Calculated properties

We ran r2SCAN+rVV10 on ordered Ba0.8Ca0.2Te (R-3m) and found that its Pugh's ductility index (B/G) is 1.74, its longitudinal speed of sound is 3.46 km s⁻¹, its S-wave velocity VS is 1.97 km s⁻¹, its average elastic wave velocity vm is 2.19 km s⁻¹, its Debye temperature TD is 190 K and its κph,min is 0.35 W m-1 K-1. We ran r2SCAN+rVV10 on K2Ag2ThTe4 (C2/m) and found that its Pugh's ductility index (B/G) is 1.95, its longitudinal speed of sound is 2.88 km s⁻¹, its S-wave velocity VS is 1.59 km s⁻¹, its average elastic wave velocity vm is 1.77 km s⁻¹, its Debye temperature TD is 166 K and its κph,min is 0.33 W m-1 K-1. When AlIr4MgSc2 (P4/mmm) is calculated with r2SCAN meta-GGA (remark: metallic, and in good metals electrons carry most of the heat), the Pugh's ductility index (B/G) is 2.02, the longitudinal speed of sound is 5.03 km s⁻¹, the S-wave velocity VS is 2.74 km s⁻¹, the average elastic wave velocity vm is 3.06 km s⁻¹, the Debye temperature TD is 367 K and the κph,min is 0.95 W m-1 K-1. When GaAu3Ba (I4mm) is calculated with r2SCAN meta-GGA (remark: metallic, and in good metals electrons carry most of the heat), the Pugh's ductility index (B/G) is 5.00, the longitudinal speed of sound is 2.81 km s⁻¹, the S-wave velocity VS is 1.12 km s⁻¹, the average elastic wave velocity vm is 1.27 km s⁻¹, the Debye temperature TD is 131 K and the κph,min is 0.34 W m-1 K-1.